RuTlSn4 [Cmcm] by r2SCAN+rVV10 -> formation energy per atom 0.05 eV atom⁻¹
RbMgMnCl6 [C2, #5] by r2SCAN+rVV10 -> formation energy per atom -1.89 eV atom⁻¹
CsMgVO4 [P21/m] by DFT (r2SCAN) -> formation energy per atom -2.66 eV atom⁻¹
TiCoAl2 [P4/mmm, #123] by mBEEF -> formation energy per atom -0.42 eV atom⁻¹